Simulation summary

PBE run on rock-salt MnO [Fm-3m] (remark: the mean of the levels into which its lower symmetry splits it) finished: Γ-point TO mode frequency = 141 cm⁻¹; vs experiment: zone-centre TO phonon = 270 cm⁻¹ (reflectance)